crystal & symmetry & system & theory & remark & result \\
\hline
B$_4$C & Cm, #8 & $\mathrm{Br_{i}}$ defect & r2SCAN, against HSE06's band edges & - & donor ionization energy 0.64 eV; acceptor ionization energy 3.16 eV; deepest defect level measured from the nearest band edge 0.64 eV \\
Ba$_2$H$_2$MgO$_2$ & I4/mmm, #139 & $\mathrm{K_{Ba}}$ defect & r2SCAN, against HSE06's band edges & - & donor ionization energy 2.28 eV; acceptor ionization energy 2.05 eV; deepest defect level measured from the nearest band edge 2.05 eV \\
AgHg2AlS4 & I-42m & interstitial H & a hydrogen-like model (on r2SCAN's band mass) & a hydrogen-like estimate & donor ionization energy 0.01 eV; deepest defect level measured from the nearest band edge 0.01 eV \\
AgGaS$_5$Zn$_3$ & P1, #1 & $\mathrm{Ge_{Ga}}$ defect & r2SCAN, against HSE06's band edges & - & donor ionization energy 1.01 eV; deepest defect level measured from the nearest band edge 1.01 eV \\
Ba7SrTi8O24 & I4mm & Al on Ti's site & r2SCAN, against HSE06's band edges & - & donor ionization energy 2.77 eV; acceptor ionization energy 0.55 eV; deepest defect level measured from the nearest band edge 0.55 eV \\
ScGa3N4 & Cm & interstitial Ga & a hydrogen-like model (on r2SCAN's band mass) & a hydrogen-like estimate & donor ionization energy 0.03 eV \\
rhombohedral BiAlO3 & R3c & interstitial Cl & r2SCAN, against HSE06's band edges & - & donor ionization energy 2.14 eV; acceptor ionization energy 2.08 eV; deepest defect level measured from the nearest band edge 2.06 eV \\
Bi$_2$OS$_2$ & P4/nmm, #129 & $\mathrm{Ni_{i}}$ defect & r2SCAN+rVV10, against HSE06's band edges & - & donor ionization energy 0.35 eV; deepest defect level measured from the nearest band edge 0.35 eV \\
ordered Ge$_{0.75}$Si$_{0.25}$ & P$\bar{4}$m2, #115 & $\mathrm{N_{i}}$ defect & r2SCAN, against HSE06's band edges & - & donor ionization energy 0.61 eV; acceptor ionization energy 0.30 eV; deepest defect level measured from the nearest band edge 0.30 eV \\
As$_{23}$B$_{24}$Sb & P31m, #157 & $\mathrm{H_{i}}$ defect & r2SCAN+rVV10, against HSE06's band edges & - & donor ionization energy 1.50 eV; acceptor ionization energy 0.62 eV; deepest defect level measured from the nearest band edge 0.62 eV; H⁺ interstitial formation energy at the valence band edge 2.59 eV \\
Cu$_2$GaInSe$_2$Te$_2$ & C2, #5 & $\mathrm{Mg_{i}}$ defect & r2SCAN+rVV10, against HSE06's band edges & - & donor ionization energy 0.38 eV; deepest defect level measured from the nearest band edge 0.38 eV \\
Be$_4$Po$_3$Se & Pmn2$_1$, #31 & $\mathrm{H_{i}}$ defect & r2SCAN, against HSE06's band edges & - & donor ionization energy 2.22 eV; acceptor ionization energy 0.36 eV; deepest defect level measured from the nearest band edge 0.36 eV; H⁺ interstitial formation energy at the valence band edge 1.57 eV \\
AsBiO$_3$ & Pna2$_1$, #33 & $\mathrm{Ge_{As}}$ defect & r2SCAN, against HSE06's band edges & - & donor ionization energy 2.03 eV; acceptor ionization energy 2.01 eV; deepest defect level measured from the nearest band edge 2.01 eV \\
orthorhombic BiO$_4$Ta & - & $\mathrm{S_{i}}$ defect & r2SCAN, against HSE06's band edges & - & donor ionization energy 2.04 eV; acceptor ionization energy 2.59 eV; deepest defect level measured from the nearest band edge 2.04 eV \\
Ag$_2$HgSe$_4$Si & I$\bar{4}$2m, #121 & $\mathrm{Ni_{i}}$ defect & r2SCAN+rVV10, against HSE06's band edges & - & donor ionization energy 0.35 eV; deepest defect level measured from the nearest band edge 0.45 eV \\
realgar (As$_4$S$_4$) & P2$_1$/c, #14 & $\mathrm{Al_{i}}$ defect & r2SCAN+rVV10, against HSE06's band edges & - & donor ionization energy 1.28 eV; acceptor ionization energy 1.09 eV; deepest defect level measured from the nearest band edge 1.09 eV \\
Al$_2$O$_4$Sr & Pnma, #62 & $\mathrm{Ag_{i}}$ defect & r2SCAN, against HSE06's band edges & - & donor ionization energy 0.99 eV; acceptor ionization energy 5.27 eV; deepest defect level measured from the nearest band edge 1.01 eV \\
Zn2TiO4 & P4322 & interstitial S & r2SCAN, against HSE06's band edges & - & donor ionization energy 1.95 eV; acceptor ionization energy 3.44 eV; deepest defect level measured from the nearest band edge 1.95 eV \\
G-La$_2$O$_7$Si$_2$ & P2$_1$/c, #14 & $\mathrm{Cl_{i}}$ defect & r2SCAN, against HSE06's band edges & - & donor ionization energy 5.20 eV; deepest defect level measured from the nearest band edge 1.85 eV; acceptor ionization energy 1.85 eV \\